compound	symmetry	system	theory	frequency ω at which the normalized cumulative κL reaches 50% [cm^-1]	frequency ω at which the normalized cumulative κL reaches 90% [cm^-1]
Ca₂MnGeO₆	P2₁/c	at 600 K	r2SCAN+U	91	281
PbBi₂CdO₆	R3	at 300 K	DFT (r2SCAN)	38	122
GeSbSe	Pnna	at 300 K	r2SCAN+rVV10	22	88
tetragonal Ta₅Si₃	-	at 300 K	DFT (r2SCAN)	90	138
ordered Hg₀.₂₅Cd₀.₇₅S	P4̄3m	at 300 K	r2SCAN+rVV10	48	115
PdAu2O4	P4/ncc	at 300 K	DFT (r2SCAN)	66	148
BeCr₂O₄	Pnma	at 300 K	r2SCAN+U	108	226
SrGeOS	Pbcm	at 600 K	DFT (r2SCAN)	49	135
Li₂BaMg(PO₄)₂	P3̄	at 300 K	DFT (r2SCAN)	58	231
Ba₂YGaTe₅	Cmc2₁	at 300 K	r2SCAN+rVV10	31	77
Na3Co2SbO6	C2/m	at 600 K	r2SCAN+U	84	219
Rb4ThO4	C2/m	at 300 K	DFT (r2SCAN)	36	149
CoSb₂O₄	P4₂/m	at 300 K	r2SCAN+U	41	212
Be2TeS	I-42d	at 300 K	DFT (r2SCAN)	53	118
Ba₂Te₃	P1̄	at 300 K	r2SCAN+rVV10	27	77
ordered Ba₀.₇₅Sr₀.₂₅Te	Cmmm	at 600 K	r2SCAN+rVV10	44	78